Within GGA-PBEsol, CuInO3 (space group R3m) is found to have a volume of the unit cell (hexagonal axes, Z = 3) of 169.6 Å³.
RbPdAlF6 (space group Pnma) was studied in r²SCAN, where its volume of the unit cell (36 atoms) equals 519.8 Å³ and its volume per atom equals 14.44 Å³.
Within r²SCAN, Fr2ThF6 (space group P-62m) is found to have a volume of the unit cell of 182.5 Å³ and a number of atoms in the cell of 9.
Within GGA-PBEsol, Rb2K2CdP2 (space group R-3m) is found to have a volume of the unit cell (hexagonal axes) of 779.9 Å³, a number of atoms in the cell of 21 and a volume per atom of 37.14 Å³.
Within r2SCAN+rVV10, LaCuI (space group P-3m1) is found to have a volume of the unit cell of 182.8 Å³ and a number of formula units Z of 2.
Within GGA-PBEsol, Sr2CoPO6 (space group Fm-3m) is found to have a volume of the unit cell (40 atoms) of 418.1 Å³ and a volume per atom of 10.45 Å³.
SnGe7 (space group P-43m) was studied in GGA-PBE, where its volume of the unit cell equals 203.4 Å³, its number of atoms in the cell equals 8 and its volume per atom equals 25.43 Å³.
Within r2SCAN+rVV10, PdAgC4N4 (space group Cmcm) is found to have a volume of the unit cell (Z = 4) of 692.3 Å³.
K5PH2 (space group P4/mmm) was studied in PBE+D3(BJ), where its volume of the unit cell (Z = 1) equals 241.6 Å³ and its volume per atom equals 30.20 Å³.
NiAg3 (space group I4/mmm) was studied in PET-OMat-S (machine-learned potential), where its volume of the unit cell equals 127.4 Å³, its number of formula units Z equals 2 and its volume per atom equals 15.93 Å³.
Within r2SCAN+rVV10, Pb2ZrTiO6 (space group P4/mmm) is found to have a volume of the unit cell of 131.6 Å³, a number of atoms in the cell of 10 and a volume per atom of 13.16 Å³.
Within GGA-PBEsol, Ti2Ni (space group I4/mmm) is found to have a volume of the unit cell of 84.43 Å³ and a number of atoms in the cell of 6.
Within r²SCAN, Fe2Co2Al7 (space group C2/m) is found to have a volume of the unit cell of 291.2 Å³ and a number of formula units Z of 2.
zinc-blende CdTe (space group F-43m) was studied in r²SCAN, where its volume of the unit cell equals 282.0 Å³ and its number of atoms in the cell equals 8.
Within r2SCAN+D4, PoO2 (space group P-3m1) is found to have a volume of the unit cell of 47.79 Å³, a number of formula units Z of 1 and a volume per atom of 15.93 Å³.
Cu3In2GaTe6 (space group Cm) was studied in PET-OMAD-S (machine-learned potential), where its volume of the unit cell equals 689.2 Å³ and its number of atoms in the cell equals 24.